Compound & Symmetry & System & Theory & Remark & Result \\
\hline
Sr2LaNbN4 & Pmn21 & - & r²SCAN & - & electron effective mass m* 0.91 m_e \\
hexagonal Laves phase Fe$_{2}$Ta & - & - & r²SCAN & - & interband contribution to ε$_{2}$ at 3 eV 17; interband contribution to ε$_{2}$ at 5 eV 11 \\
trigonal ReSeTe & P3m1 & lattice parameters set to CrSeTe values & r2SCAN+rVV10 & - & density of states N(E) averaged over approximately E$_{F}$ ± 0.2 eV 0.622 states/eV per atom; average electron speed at the Fermi level 3.924 10⁵ m/s; DOS spin polarization near E$_{F}$ 31.18 %; largest single-site spin moment (m$_{max}$) 1.242 μ_B \\
tetragonal AgBaMg$_{2}$Si & I4mm & - & r²SCAN & - & DOS at the Fermi level 0.41 per eV per atom \\
monoclinic PtY$_{2}$Zn$_{2}$ & C2/m & - & r²SCAN & - & volume 21.2 Å³ per atom \\
tetragonal Br$_{5}$Cs$_{2}$In & P4/mmm & - & PET-OMat-S (machine-learned potential) & without LO-TO splitting & ω$_{max}$(Γ) 182 cm⁻¹ \\
monoclinic sodium tetrachlorobismuthate & C2/c & - & r2SCAN+rVV10 & - & energy above the convex hull 24 meV/atom; atomization energy per atom 3.00 eV per atom; crystallographic density D$_{x}$ 3.49 g/cm^3; SOC-corrected formation energy -1.442 eV per atom \\
hexagonal Ca$_{2}$F$_{3}$PSn & P6$_{3}$mc & - & r²SCAN & - & magnetization M 0.00 μ_B/atom \\